Cu2O3 (space group R-3c) by DFT (r2SCAN) -> molar heat capacity at constant volume at 50 K 6.5 J/(mol K), molar heat capacity at constant volume at 100 K 29.5 J/(mol K), molar heat capacity at constant volume at 200 K 73.0 J/(mol K), molar heat capacity at constant volume at 298 K 95.5 J/(mol K), molar heat capacity at constant volume at 600 K 116.0 J/(mol K), molar heat capacity at constant volume at 1000 K 121.5 J/(mol K)
Sr3SiO (space group Pnma) by r²SCAN+rVV10 -> molar heat capacity at constant volume at 50 K 40.5 J/(mol K), molar heat capacity at constant volume at 100 K 79.5 J/(mol K), molar heat capacity at constant volume at 200 K 108.0 J/(mol K), molar heat capacity at constant volume at 298 K 116.5 J/(mol K), molar heat capacity at constant volume at 600 K 122.5 J/(mol K), molar heat capacity at constant volume at 1000 K 124.0 J/(mol K)
black P (space group Cmce) by r²SCAN+rVV10 -> molar heat capacity at constant volume at 50 K 3.6 J/(mol K), molar heat capacity at constant volume at 100 K 9.1 J/(mol K), molar heat capacity at constant volume at 200 K 17.1 J/(mol K), molar heat capacity at constant volume at 298 K 20.7 J/(mol K), molar heat capacity at constant volume at 600 K 23.7 J/(mol K), molar heat capacity at constant volume at 1000 K 24.5 J/(mol K); vs experiment: heat capacity = 21.2 J/(mol K) (black, 298 K)
epsilon-O₅PV (space group Cc, No. 9) by DFT (r2SCAN) -> molar heat capacity at constant volume at 50 K 14.0 J/(mol K), molar heat capacity at constant volume at 100 K 41.3 J/(mol K), molar heat capacity at constant volume at 200 K 84.7 J/(mol K), molar heat capacity at constant volume at 298 K 112.0 J/(mol K), molar heat capacity at constant volume at 600 K 149.8 J/(mol K), molar heat capacity at constant volume at 1000 K 164.5 J/(mol K)
AlNTi₂ (space group R3m, No. 160) by DFT (r2SCAN) -> molar heat capacity at constant volume at 50 K 4.8 J/(mol K), molar heat capacity at constant volume at 100 K 27.6 J/(mol K), molar heat capacity at constant volume at 200 K 62.4 J/(mol K), molar heat capacity at constant volume at 298 K 78.4 J/(mol K), molar heat capacity at constant volume at 600 K 93.6 J/(mol K), molar heat capacity at constant volume at 1000 K 97.6 J/(mol K)
CaBiO3 (space group R3) by DFT (r2SCAN) -> molar heat capacity at constant volume at 50 K 19.5 J/(mol K), molar heat capacity at constant volume at 100 K 49.0 J/(mol K), molar heat capacity at constant volume at 200 K 87.0 J/(mol K), molar heat capacity at constant volume at 298 K 104.0 J/(mol K), molar heat capacity at constant volume at 600 K 119.0 J/(mol K), molar heat capacity at constant volume at 1000 K 122.5 J/(mol K)
KY3F10 (space group Fm-3m) by DFT (r2SCAN) -> molar heat capacity at constant volume at 50 K 56 J/(mol K), molar heat capacity at constant volume at 100 K 151 J/(mol K), molar heat capacity at constant volume at 200 K 262 J/(mol K), molar heat capacity at constant volume at 298 K 304 J/(mol K), molar heat capacity at constant volume at 600 K 336 J/(mol K), molar heat capacity at constant volume at 1000 K 344 J/(mol K)
InS (space group P6₃/mmc, No. 194) by r²SCAN+rVV10 -> molar heat capacity at constant volume at 50 K 16.2 J/(mol K), molar heat capacity at constant volume at 100 K 29.2 J/(mol K), molar heat capacity at constant volume at 200 K 42.0 J/(mol K), molar heat capacity at constant volume at 298 K 46.0 J/(mol K), molar heat capacity at constant volume at 600 K 48.8 J/(mol K), molar heat capacity at constant volume at 1000 K 49.6 J/(mol K); vs experiment: InS (Pnnm): heat capacity = 11.502 cal/(mol K) (298 K)